Crystal & Space group & System & Method & Maximum atomic displacement in the host lattice [angstrom] \\
\hline
Co$_{3}$NiSi$_{8}$ & #47 & neutral silicon self-interstitial, periodic cell with 24 atoms & PBEsol & 0.290 \\
Zr2GeSiO8 & I-4 & neutral O vacancy (next to 1 Ge), 24-atom cell & PBE & 0.365 \\